BeHF [I2₁2₁2₁, orthorhombic], -3% biaxial strain in the (100) plane by HSE06+BSE -> lowest direct exciton binding energy 1.681 eV, energy of the lowest optically active exciton 6.471 eV, refractive index at 589 nm including excitonic effects 1.580
hafnium trisulfide (HfS₃) [P2₁/m, monoclinic], indium on the sulfur site (InS) (site 3 of 3), 1 in 24 by HSE06+D3(BJ) (remark: doubtful: a missing or small moment may come from starting with too little spin, or none) -> computed largest gap near EF 0.455 eV, computed highest occupied to lowest unoccupied eigenvalue gap 0.000 eV, total spin magnetic moment of the cell 0.000 Bohr magnetons, maximum spin magnetic moment on a single atom 0.000 Bohr magnetons [experimental value: undoped HfS3 (ZrSe3 type, P21/m): optical gap = 2.8 eV (optical absorption)]
MgCuO₂ [I4₁/amd, tetragonal], at 600 K by r²SCAN -> 3rd-order/2nd-order force ratio in percent for thermal displacements with classical statistics 24, four-phonon share of heat-carrying phonon scattering in per cent 10, tunnelling contribution as a percentage of thermal conductivity 12
GaAuMg₆ [I4/mmm, tetragonal] by PET-MAD-S 1.6 (machine-learned potential) -> volume per atom 20.1 Å^3/atom
Ba5Ge3F [I4/mcm] by r²SCAN -> resistivity × MFP, worst axis 108 ×10⁻¹⁶ Ω m²
NbAgS₃ [Cmcm, orthorhombic] by HSE06+SOC -> number density of carriers of each sign without doping at room temperature 4.2e+16 per cm³, number density of carriers of each sign without doping at 600 K 1.9e+18 per cm³, number density of carriers of each sign without doping at 900 K 9.2e+18 per cm³
Ru₂GdSiC [Cmcm, orthorhombic] by r²SCAN -> CIELAB lightness L* 75, a* coordinate in CIELAB color space 1, CIELAB b* 1, metric chroma C*ab 2
Ti₅Cu₆W [Cmmm, orthorhombic] by r²SCAN -> E_f 0.02 eV per atom